According to r²SCAN, intermetallic LaScTaIr₂ (I-4m2) has an E_above_hull of 62 meV per atom, a cohesive energy of the solid of 6.81 eV per atom, a DOS at the Fermi level of 0.71 per eV per atom, a band-structure Sommerfeld coefficient γ_band of 8.30 mJ/(mol K²), a mass density of 11.6 g/cm^3 and a SOC-corrected formation energy of -0.780 eV per atom.